{"compound": "orthorhombic AuYBaTe3", "space_group": "Cmcm", "method": "r²SCAN+rVV10", "shear modulus [GPa]": 19.0, "Young's modulus E [GPa]": 49.6, "Poisson's ratio": 0.31, "D_calc [g cm⁻³]": 7.06, "K [GPa]": 42.5, "universal anisotropy": 1.2}
{"compound": "MgZr3N", "space_group": "Pmmm", "method": "DFT (r2SCAN)", "shear modulus [GPa]": 41.8, "Young's modulus E [GPa]": 110, "Poisson's ratio": 0.32, "D_calc [g cm⁻³]": 5.42, "K [GPa]": 101, "universal anisotropy": 6.5}
{"compound": "orthorhombic Al2Mn3Si4", "space_group": "Cmcm", "method": "DFT (r2SCAN)", "shear modulus [GPa]": 117, "Young's modulus E [GPa]": 271}
{"compound": "tetragonal Cd3Sm4", "space_group": "I4/mmm", "method": "DFT (r2SCAN)", "shear modulus [GPa]": 25, "Young's modulus E [GPa]": 63}
{"compound": "tetragonal RhNi2CaB", "space_group": "P4/mmm", "method": "DFT (r2SCAN)", "shear modulus [GPa]": 69.2, "Young's modulus E [GPa]": 180, "Poisson's ratio": 0.30, "D_calc [g cm⁻³]": 6.88, "K [GPa]": 151, "universal anisotropy": 0.69}
{"compound": "hexagonal AlGaTi4C2", "space_group": "P-6m2", "method": "DFT (r2SCAN)", "shear modulus [GPa]": 122, "Young's modulus E [GPa]": 287, "Poisson's ratio": 0.18, "D_calc [g cm⁻³]": 4.72, "K [GPa]": 148, "universal anisotropy": 0.02}
{"compound": "YSc2Rh4Al", "space_group": "P4/mmm", "method": "DFT (r2SCAN)", "shear modulus [GPa]": 60, "Young's modulus E [GPa]": 159}
{"compound": "tetragonal Pt5Ni21Hf5Te10", "space_group": "I4", "method": "DFT (r2SCAN)", "shear modulus [GPa]": 43, "Young's modulus E [GPa]": 106}
{"compound": "monoclinic InZnIrCa", "space_group": "C2/m", "method": "DFT (r2SCAN)", "shear modulus [GPa]": 25.9, "Young's modulus E [GPa]": 68.5, "Poisson's ratio": 0.32, "D_calc [g cm⁻³]": 8.19, "K [GPa]": 61.5, "universal anisotropy": 1.4}
{"compound": "Y2SnSi", "space_group": "P21/m", "method": "DFT (r2SCAN)", "shear modulus [GPa]": 51.4, "Young's modulus E [GPa]": 127, "Poisson's ratio": 0.23, "D_calc [g cm⁻³]": 5.46, "K [GPa]": 79.0, "universal anisotropy": 0.82}
{"compound": "rhombohedral Pt2Ba3O9", "space_group": "R-3c", "method": "DFT (r2SCAN)", "shear modulus [GPa]": 36.6, "Young's modulus E [GPa]": 95.9, "Poisson's ratio": 0.31, "D_calc [g cm⁻³]": 7.76, "K [GPa]": 84.5, "universal anisotropy": 0.46}
{"compound": "monoclinic RhCaSr2O6", "space_group": "P21/c", "method": "DFT (r2SCAN)", "shear modulus [GPa]": 55.6, "Young's modulus E [GPa]": 145, "Poisson's ratio": 0.30, "D_calc [g cm⁻³]": 5.04, "K [GPa]": 122, "universal anisotropy": 0.40}
{"compound": "Au5InSb", "space_group": "P4/mmm", "method": "DFT (r2SCAN)", "shear modulus [GPa]": 16.2, "Young's modulus E [GPa]": 46.1, "Poisson's ratio": 0.43, "D_calc [g cm⁻³]": 14.3, "K [GPa]": 107, "universal anisotropy": 0.41}
{"compound": "tetragonal Nb2Si", "space_group": "I4/mcm", "method": "DFT (r2SCAN)", "shear modulus [GPa]": 107, "Young's modulus E [GPa]": 273}
{"compound": "tetragonal PdNiMg2", "space_group": "P4/mmm", "method": "DFT (r2SCAN)", "shear modulus [GPa]": 43.5, "Young's modulus E [GPa]": 114, "Poisson's ratio": 0.31, "D_calc [g cm⁻³]": 6.02, "K [GPa]": 102, "universal anisotropy": 2.8}
{"compound": "D03 Mg3Pr", "experimental value": "density 3.485 g/cm³ (Fe3Al type, single crystal)", "method": "DFT (r2SCAN)", "shear modulus [GPa]": 29.7, "Young's modulus E [GPa]": 71.4, "Poisson's ratio": 0.20, "D_calc [g cm⁻³]": 3.46, "K [GPa]": 40.1, "universal anisotropy": 0.91}
{"compound": "W2CoIr", "space_group": "P4/mmm", "method": "DFT (r2SCAN)", "shear modulus [GPa]": 161, "Young's modulus E [GPa]": 410, "Poisson's ratio": 0.27, "D_calc [g cm⁻³]": 18.3, "K [GPa]": 297, "universal anisotropy": 0.89}
{"compound": "PtSnS4", "space_group": "P2/m", "method": "r²SCAN+rVV10", "shear modulus [GPa]": 27.6, "Young's modulus E [GPa]": 68.1, "Poisson's ratio": 0.23, "D_calc [g cm⁻³]": 5.85, "K [GPa]": 26.9, "universal anisotropy": 6.2}
{"compound": "Hf3TiAs2P2", "space_group": "P3m1", "method": "DFT (r2SCAN)", "shear modulus [GPa]": 86.6, "Young's modulus E [GPa]": 216, "Poisson's ratio": 0.25, "D_calc [g cm⁻³]": 9.11, "K [GPa]": 141, "universal anisotropy": 0.63}
{"compound": "tetragonal SnZn2Ir4Ti", "space_group": "P4/mmm", "method": "DFT (r2SCAN)", "shear modulus [GPa]": 70.2, "Young's modulus E [GPa]": 191, "Poisson's ratio": 0.36, "D_calc [g cm⁻³]": 15.1, "K [GPa]": 232, "universal anisotropy": 4.7}
{"compound": "AgHg2InTe4", "space_group": "I-4", "method": "r²SCAN+rVV10", "shear modulus [GPa]": 13, "Young's modulus E [GPa]": 36}
{"compound": "monoclinic C12H11N5O", "space_group": "P21", "method": "r²SCAN+rVV10", "shear modulus [GPa]": 6.3, "Young's modulus E [GPa]": 16.5, "Poisson's ratio": 0.31, "D_calc [g cm⁻³]": 1.45, "K [GPa]": 13.5, "universal anisotropy": 3.9}
{"compound": "Sr2PtAg3", "space_group": "Cm", "method": "DFT (r2SCAN)", "shear modulus [GPa]": 19.6, "Young's modulus E [GPa]": 53.0, "Poisson's ratio": 0.35, "D_calc [g cm⁻³]": 7.90, "K [GPa]": 57.3, "universal anisotropy": 1.0}
{"compound": "monoclinic Zn3Co2La4", "space_group": "P2/m", "method": "DFT (r2SCAN)", "shear modulus [GPa]": 22.1, "Young's modulus E [GPa]": 57.7, "Poisson's ratio": 0.30, "D_calc [g cm⁻³]": 6.81, "K [GPa]": 48.2, "universal anisotropy": 0.35}
{"compound": "tetragonal Pd9Ti2Sb", "space_group": "P4/mmm", "method": "DFT (r2SCAN)", "shear modulus [GPa]": 73.0, "Young's modulus E [GPa]": 193, "Poisson's ratio": 0.32, "D_calc [g cm⁻³]": 10.7, "K [GPa]": 181, "universal anisotropy": 0.23}
{"compound": "cubic Pt3Zr", "method": "DFT (r2SCAN)", "shear modulus [GPa]": 111, "Young's modulus E [GPa]": 288, "Poisson's ratio": 0.30, "D_calc [g cm⁻³]": 17.3, "K [GPa]": 242, "universal anisotropy": 0.17}
{"compound": "trigonal Hf2Mg2Te4IBr3", "space_group": "P3m1", "method": "r²SCAN+rVV10", "shear modulus [GPa]": 15, "Young's modulus E [GPa]": 37}
{"compound": "hexagonal InZr4AsN2", "space_group": "P-6m2", "method": "DFT (r2SCAN)", "shear modulus [GPa]": 92.9, "Young's modulus E [GPa]": 232, "Poisson's ratio": 0.25, "D_calc [g cm⁻³]": 7.23, "K [GPa]": 153, "universal anisotropy": 0.08}
{"compound": "monoclinic TlC3ON3", "space_group": "C2/c", "method": "DFT (r2SCAN)", "shear modulus [GPa]": 7.2, "Young's modulus E [GPa]": 18.1, "Poisson's ratio": 0.26, "D_calc [g cm⁻³]": 3.88, "K [GPa]": 12.5, "universal anisotropy": 0.64}
{"compound": "orthorhombic Al3Cu2FeZrSc2", "space_group": "Amm2", "method": "DFT (r2SCAN)", "shear modulus [GPa]": 49.8, "Young's modulus E [GPa]": 129, "Poisson's ratio": 0.30, "D_calc [g cm⁻³]": 4.95, "K [GPa]": 107, "universal anisotropy": 0.42}
{"compound": "tetragonal Ir2Mg4Sr", "space_group": "P42/mnm", "method": "DFT (r2SCAN)", "shear modulus [GPa]": 29.7, "Young's modulus E [GPa]": 77.8, "Poisson's ratio": 0.31, "D_calc [g cm⁻³]": 6.53, "K [GPa]": 68.7, "universal anisotropy": 0.67}
{"compound": "monoclinic Ni2Zr2Sc3", "space_group": "C2/m", "method": "DFT (r2SCAN)", "shear modulus [GPa]": 36.5, "Young's modulus E [GPa]": 96.0, "Poisson's ratio": 0.31, "D_calc [g cm⁻³]": 5.25, "K [GPa]": 85.4, "universal anisotropy": 0.20}